compound & space group & method & result \\
\hline
C4H8BF4LiO & P21/c & r²SCAN+rVV10 & elastic tensor component C46 2.4 GPa \\
Lu₄O₁₂Zr₃ & P-1 & DFT (r2SCAN) & elastic tensor component C45 -1.3 GPa; elastic tensor component C46 1.8 GPa; elastic tensor component C56 5.5 GPa \\
sodium tetraiodoindate (NaInI₄) & P2₁/c & r²SCAN+rVV10 & elastic tensor component C46 0.0 GPa \\
Sr2CuAs2 & C2/m & r²SCAN+rVV10 & elastic tensor component C44 38.0 GPa; elastic tensor component C55 47.1 GPa; elastic tensor component C66 26.4 GPa; elastic tensor component C15 -10.8 GPa; elastic tensor component C25 -0.5 GPa; elastic tensor component C35 -2.2 GPa \\
C2H7AgN6O & P21/c & r²SCAN+rVV10 & elastic tensor component C11 99.7 GPa; elastic tensor component C12 14.2 GPa; elastic tensor component C13 37.7 GPa; elastic tensor component C22 43.4 GPa; elastic tensor component C23 11.3 GPa; elastic tensor component C33 32.8 GPa \\
C₆H₁₅ClN₂O & P2₁ & r²SCAN+rVV10 & elastic tensor component C44 6.6 GPa; elastic tensor component C55 5.1 GPa; elastic tensor component C66 7.5 GPa; elastic tensor component C15 -1.0 GPa; elastic tensor component C25 -1.4 GPa; elastic tensor component C35 -1.1 GPa \\
BaCa₂MgO₈Si₂ & P-3 & DFT (r2SCAN) & elastic tensor component C11 197 GPa; elastic tensor component C12 88.5 GPa; elastic tensor component C13 51.5 GPa; elastic tensor component C33 253 GPa; elastic tensor component C44 66.6 GPa; elastic tensor component C14 1.6 GPa \\
Na4BeAlSi4O12Cl & I-4 & DFT (r2SCAN) & elastic tensor component C11 97.9 GPa; elastic tensor component C12 39.1 GPa; elastic tensor component C13 44.4 GPa; elastic tensor component C33 105 GPa; elastic tensor component C44 44.4 GPa; elastic tensor component C66 38.1 GPa \\
F₈Lu₂Ra & C2/m & DFT (r2SCAN) & elastic tensor component C46 -7.8 GPa \\
B₂BaO₆Pt & R-3 & DFT (r2SCAN) & elastic tensor component C15 -15.1 GPa \\
SrPtSn2Si & I4mm & DFT (r2SCAN) & elastic tensor component C11 122 GPa; elastic tensor component C12 46.7 GPa; elastic tensor component C13 61.3 GPa; elastic tensor component C33 127 GPa; elastic tensor component C44 41.0 GPa; elastic tensor component C66 34.3 GPa \\
Sr2SiSe4 & Ama2 & r²SCAN+rVV10 & elastic tensor component C11 56.6 GPa; elastic tensor component C12 18.6 GPa; elastic tensor component C13 31.9 GPa; elastic tensor component C22 52.1 GPa; elastic tensor component C23 19.3 GPa; elastic tensor component C33 73.1 GPa \\
nickel(II) perrhenate (NiRe₂O₈) & C2/m & r²SCAN+U+rVV10 & elastic tensor component C46 -16.7 GPa \\
Al₃₀Mg₂₃ & R-3 & DFT (r2SCAN) & elastic tensor component C15 2.0 GPa \\
Hf4GaAlC2 & P-6m2 & DFT (r2SCAN) & elastic tensor component C11 312 GPa; elastic tensor component C12 70.6 GPa; elastic tensor component C13 72.8 GPa; elastic tensor component C33 273 GPa; elastic tensor component C44 108 GPa \\
AlPSi & P3m1 & DFT (r2SCAN) & elastic tensor component C11 175 GPa; elastic tensor component C12 53.4 GPa; elastic tensor component C13 43.3 GPa; elastic tensor component C33 189 GPa; elastic tensor component C44 48.7 GPa; elastic tensor component C14 -13.7 GPa \\
ClO₃SmTi & C2/m & DFT (r2SCAN) & elastic tensor component C44 32.6 GPa; elastic tensor component C55 47.9 GPa; elastic tensor component C66 35.5 GPa; elastic tensor component C15 -20.7 GPa; elastic tensor component C25 -0.5 GPa; elastic tensor component C35 -4.3 GPa \\
NdHO & P4/nmm & DFT (r2SCAN) & elastic tensor component C11 198 GPa; elastic tensor component C12 76.9 GPa; elastic tensor component C13 71.0 GPa; elastic tensor component C33 185 GPa; elastic tensor component C44 59.5 GPa; elastic tensor component C66 66.1 GPa \\
RuSc₅ & C2/m & DFT (r2SCAN) & elastic tensor component C11 118 GPa; elastic tensor component C12 37.8 GPa; elastic tensor component C13 39.5 GPa; elastic tensor component C22 158 GPa; elastic tensor component C23 43.2 GPa; elastic tensor component C33 97.8 GPa \\
LaZnAl & Pnma & DFT (r2SCAN) & elastic tensor component C44 55.6 GPa; elastic tensor component C55 43.5 GPa; elastic tensor component C66 50.6 GPa \\
BiFO₂Sr & P2₁/m & DFT (r2SCAN) & elastic tensor component C44 31.2 GPa; elastic tensor component C55 13.5 GPa; elastic tensor component C66 26.4 GPa; elastic tensor component C15 -5.9 GPa; elastic tensor component C25 -10.6 GPa; elastic tensor component C35 -17.8 GPa \\
AuPd₈Se₂ & Cm & DFT (r2SCAN) & elastic tensor component C11 183 GPa; elastic tensor component C12 135 GPa; elastic tensor component C13 132 GPa; elastic tensor component C22 205 GPa; elastic tensor component C23 135 GPa; elastic tensor component C33 154 GPa \\
Ba4Mn3O7(BO3) & Amm2 & r²SCAN+U & elastic tensor component C44 52.7 GPa; elastic tensor component C55 64.2 GPa; elastic tensor component C66 66.3 GPa \\
MnO₅P & C2/c & r²SCAN+U & elastic tensor component C44 41.7 GPa; elastic tensor component C55 115 GPa; elastic tensor component C66 70.9 GPa; elastic tensor component C15 -89.6 GPa; elastic tensor component C25 -0.8 GPa; elastic tensor component C35 16.6 GPa \\